{"compound": "WO₃ (001) (P4/nmm)/In₂S₃ (001) (I4₁/amd)", "method": "r2SCAN+rVV10", "ideal work of separation (W_sep) [J/m2]": 0.331, "shortest nearest-neighbor distance across the interface [Å]": 2.27, "interface dipole Δ [eV]": 0.243}
{"compound": "P6/mmm YbSi2(11-20) on Fm-3m SrF2(111)", "method": "r2SCAN+rVV10", "remark": "this method failed a lab check: work of separation", "ideal work of separation (W_sep) [J/m2]": 0.852}
{"compound": "Hf (101̄0) (P6₃/mmc)/GeF₂ (101) (P2₁2₁2₁)", "method": "r2SCAN+rVV10", "remark": "this method failed a lab check: work of separation", "ideal work of separation (W_sep) [J/m2]": 3.59}
{"compound": "Fm-3m Na2Te(110) on Pn-3m Cu2O(110), fit 2", "method": "r2SCAN+rVV10", "ideal work of separation (W_sep) [J/m2]": 0.993, "shortest nearest-neighbor distance across the interface [Å]": 2.28, "interface dipole Δ [eV]": -1.44}
{"compound": "SrZrN₂ (101̄4) (R3̄m)/BaZnF₄ (010) (Cmc2₁)", "method": "r2SCAN+rVV10", "ideal work of separation (W_sep) [J/m2]": 0.61, "shortest nearest-neighbor distance across the interface [Å]": 2.46, "interface dipole Δ [eV]": 0.06}
{"compound": "MgBe₂N₂ (0001) (P3̄m1)/LaInO₃ (110) (Pnma)", "method": "r2SCAN+rVV10", "ideal work of separation (W_sep) [J/m2]": 0.94, "shortest nearest-neighbor distance across the interface [Å]": 1.65, "interface dipole Δ [eV]": 0.15}
{"compound": "Gd₂Sn₂O₇ (110) (Fd3̄m)/HfS₃ (001) (P2₁/m)", "method": "r2SCAN+rVV10", "ideal work of separation (W_sep) [J/m2]": 0.34, "shortest nearest-neighbor distance across the interface [Å]": 2.87, "interface dipole Δ [eV]": 0.39}
{"compound": "Os(0001) on NbC(001) (rock salt structure)", "method": "r2SCAN+rVV10", "separation work [J/m2]": 3.69, "work of adhesion (limited to the metal's work of cohesion) [J/m2]": 3.69, "contact angle [deg]": 89.3, "vertical distance across the interface [Å]": 1.27}
{"compound": "PtCoO₂ (011̄2) (R3̄m)/Cu₃TaTe₄ (100) (P4̄3m), coincidence cell 2", "method": "r2SCAN+rVV10", "remark": "this method failed a lab check: work of separation", "ideal work of separation (W_sep) [J/m2]": 0.745}
{"compound": "TiNiSn (100) (F4̄3m)/ThOTe (001) (P4/nmm)", "method": "r2SCAN+rVV10", "ideal work of separation (W_sep) [J/m2]": 1.77, "shortest nearest-neighbor distance across the interface [Å]": 2.52, "interface dipole Δ [eV]": -0.640}
{"compound": "ScAl₃ (111) (Pm3̄m)/MoS₂ (0001) (P6₃/mmc)", "method": "r2SCAN+rVV10", "remark": "this method failed a lab check: work of separation", "ideal work of separation (W_sep) [J/m2]": 0.44}
{"compound": "F-43m SiC(110) on Ama2 Sr2SnS4(100)", "method": "r2SCAN+rVV10", "ideal work of separation (W_sep) [J/m2]": 0.815, "shortest nearest-neighbor distance across the interface [Å]": 2.19, "interface dipole Δ [eV]": 2.07}
{"compound": "Cu₃Sn (001) (Pmmn)/NdGa₂ (101̄1) (P6/mmm)", "method": "r2SCAN+rVV10", "ideal work of separation (W_sep) [J/m2]": 2.08, "shortest nearest-neighbor distance across the interface [Å]": 2.38, "work function of Cu₃Sn minus that of NdGa₂ [eV]": 0.61}
{"compound": "Ba₄As₂O (110) (I4/mmm)/CaTiSiO₅ (100) (P2₁/c)", "method": "r2SCAN+rVV10", "ideal work of separation (W_sep) [J/m2]": 0.448, "shortest nearest-neighbor distance across the interface [Å]": 2.72}
{"compound": "YOF (0001) (R3̄m)/BN (0001) (P6₃/mmc)", "method": "r2SCAN+rVV10", "ideal work of separation (W_sep) [J/m2]": 0.31, "shortest nearest-neighbor distance across the interface [Å]": 2.92, "interface dipole Δ [eV]": 0.04}
{"compound": "Al₂O₃ (100) (C2/m)/AlSb (110) (F4̄3m)", "method": "r2SCAN+rVV10", "ideal work of separation (W_sep) [J/m2]": 0.22, "shortest nearest-neighbor distance across the interface [Å]": 3.35, "interface dipole Δ [eV]": 0.08}